First-principles data

NiGaSi in F-43m, cubic; isotropic Eliashberg theory in r2SCAN; superconducting temperature by isotropic Eliashberg theory: 0.6 K
CoAl<sub>5</sub> in I4/mcm, tetragonal; isotropic Eliashberg theory in r2SCAN; superconducting temperature by isotropic Eliashberg theory: 0.0 K
Sc<sub>4</sub>Ni<sub>2</sub>InSi<sub>4</sub> in C2/m, monoclinic; isotropic Eliashberg theory in PBEsol; superconducting temperature by isotropic Eliashberg theory: 0.0 K
Y<sub>5</sub>AsS<sub>4</sub> in Immm, orthorhombic; isotropic Eliashberg theory in r2SCAN; superconducting temperature by isotropic Eliashberg theory: 2.0 K
CuAs in P6<sub>3</sub>/mmc, hexagonal; isotropic Eliashberg theory in r2SCAN; superconducting temperature by isotropic Eliashberg theory: 5.0 K
VTc<sub>4</sub>Si<sub>3</sub> in I4/mcm, tetragonal, spin-orbit: if heavy; isotropic Eliashberg theory in r2SCAN; superconducting temperature by isotropic Eliashberg theory: 19.4 K
In<sub>3</sub>Se<sub>4</sub> in Fd-3m, cubic, spin-orbit: if heavy; isotropic Eliashberg theory in r2SCAN; superconducting temperature by isotropic Eliashberg theory: 5.0 K